Task: estimate the r2SCAN result for tetragonal ordered Ni3Sn0.75Ge0.25 (P4/mmm, no. 123).
Answer: mean Bader basin volume (Ni) 11.5 Å³, mean Bader basin volume (Sn) 14.7 Å³ and mean Bader basin volume (Ge) 12.6 Å³

Task: estimate the r2SCAN+U shifted to the HSE06 gap result for Cs2NaTiF6 (C2/m).
Answer: refractive index at long wavelengths 1.51, electronic permittivity 2.28, refractive index at 589 nm 1.52, birefringence at long wavelengths 0.002, birefringence at 589 nm 0.002 and Abbe number 76

Q: What does r2SCAN+rVV10 give for a film of platinum(100) (Fm-3m) on magnesium oxide (100) (Fm-3m) (remark: this method failed a lab check: work of separation)?
A: The work of separation is 1.09 J/m².

Task: estimate the r2SCAN result for tetragonal Cs2SeI4 (I4/mmm, no. 139) (biaxially strained by +1.2% in the (001) plane).
Answer: volume 53.6 Å³ per atom

Task: estimate the r2SCAN+rVV10 result for orthorhombic Sr2GaAlTe5 (Cmc2_1, no. 36).
Answer: hole mass (along a) 0.42 m_e, hole mass (along c) 0.93 m_e and hole mass (along b) 2.1 m_e

Task: estimate the r2SCAN+rVV10 result for triclinic C26H26Cd2N4O10 (P-1, no. 2).
Answer: elastic constant (C11) 29.7 GPa, elastic constant (C12) 11.6 GPa, elastic constant (C13) 17.4 GPa, elastic constant (C22) 19.1 GPa, elastic constant (C23) 14.5 GPa and elastic constant (C33) 48.3 GPa

Task: estimate the r2SCAN+rVV10 result for triclinic C10H23NO4 (P-1, no. 2).
Answer: calculated band gap 3.99 eV

Q: What does r2SCAN+rVV10 shifted to the HSE06 gap give for Rb2PbHfTe4 (P2/m)?
A: The calculated onset above band gap is 0.37 eV, the onset of direct absorption at 10 per μm is 2.08 eV, the direct absorption at 589 nm is 13 per μm and the efficiency of an ideal solar cell 0.5 μm thick by direct absorption is 21.0 %.

Q: What does DD-RSH-CAM give for Na on Ga's site in wurtzite GaN (P63mc)?
A: The emission width at 300 K (electron capture at charge -1) is 0.50 eV.

Q: What does r2SCAN+rVV10 give for a film of bismuth oxyfluoride (001) (P4/nmm) on barium selenide (100) (Fm-3m)?
A: The work of separation is 0.488 J/m², the shortest distance across is 2.66 Å and the interface dipole is 0.106 eV.

Q: What does r2SCAN give for cubic ZrTaAl4 (F-43m, no. 216)?
A: The permittivity at 633 nm (ε1) is 8.2 and the permittivity at 633 nm (ε2) is 27.

Q: What does r2SCAN+U give for cubic SrAg3Mn4O12 (Im-3, no. 204)?
A: The wavelength (dip in reflectance) is 470 nm and the reflectance (dip in reflectance) is 24 %.